Simulation summary

* Na3KO2 in I-42d: HSE06 volume of the conventional unit cell 386.4 Å³, number of formula units Z 4
* Ba2Zn2GePb in Amm2: HSE06 unit-cell volume (Z = 2) 368.4 Å³
* VH2Cl6 in C2: r²SCAN+U+rVV10 unit cell volume (Z = 4) 852.8 Å³, volume per atom 23.69 Å³
* AlIn3Sb3As in Pm: PBE cell volume V 263.3 Å³, number of formula units Z 1, volume per atom 32.92 Å³